Formula	Space group	Functional	Result
CaRhPdGe2	I-4m2	r²SCAN	stiffness coefficient c11 154 GPa; stiffness coefficient c12 63.6 GPa; stiffness coefficient c13 88.3 GPa; stiffness coefficient c33 159 GPa; stiffness coefficient c44 50.7 GPa; stiffness coefficient c66 36.2 GPa
SrSnS3	R-3, rhombohedral	r2SCAN+rVV10	stiffness coefficient c11 98.6 GPa; stiffness coefficient c12 59.4 GPa; stiffness coefficient c13 37.7 GPa; stiffness coefficient c33 76.2 GPa; stiffness coefficient c44 21.9 GPa; stiffness coefficient c14 -0.6 GPa
Sr3Co2RhO9	C2, monoclinic	r2SCAN+U	stiffness coefficient c46 -28.3 GPa
Ta3Pt	Pm-3n	r²SCAN	stiffness coefficient c11 463 GPa; stiffness coefficient c12 128 GPa; stiffness coefficient c44 81.1 GPa
NbBr4	C2/m	r2SCAN+rVV10	stiffness coefficient c46 1.2 GPa
V2MnRh3	Cmmm, orthorhombic	r²SCAN	stiffness coefficient c11 257 GPa; stiffness coefficient c12 152 GPa; stiffness coefficient c13 172 GPa; stiffness coefficient c22 282 GPa; stiffness coefficient c23 165 GPa; stiffness coefficient c33 327 GPa
Ca2HfSnO6	P21/c, monoclinic	r²SCAN	stiffness coefficient c46 2.0 GPa
Ni2MnSnO6	R3, rhombohedral	r2SCAN+U and HSE06	stiffness coefficient c11 346 GPa; stiffness coefficient c12 148 GPa; stiffness coefficient c13 143 GPa; stiffness coefficient c33 306 GPa; stiffness coefficient c44 115 GPa; stiffness coefficient c14 -5.3 GPa
MnSnF6	R-3, rhombohedral	r2SCAN+U	stiffness coefficient c11 36.8 GPa; stiffness coefficient c12 -11.3 GPa; stiffness coefficient c13 18.7 GPa; stiffness coefficient c33 63.3 GPa; stiffness coefficient c44 36.9 GPa; stiffness coefficient c14 -17.8 GPa
CaCo4Ga8	I4/mmm, tetragonal	r²SCAN	stiffness coefficient c11 214 GPa; stiffness coefficient c12 59.0 GPa; stiffness coefficient c13 53.1 GPa; stiffness coefficient c33 216 GPa; stiffness coefficient c44 65.1 GPa; stiffness coefficient c66 56.7 GPa
olivine-type Mn2SiS4	Pnma	r²SCAN	stiffness coefficient c44 29.7 GPa; stiffness coefficient c55 27.7 GPa; stiffness coefficient c66 29.4 GPa
Ac3AuO6	P2/m, monoclinic	r²SCAN	stiffness coefficient c44 29.6 GPa; stiffness coefficient c55 61.7 GPa; stiffness coefficient c66 51.0 GPa; stiffness coefficient c15 -8.9 GPa; stiffness coefficient c25 -8.7 GPa; stiffness coefficient c35 -26.7 GPa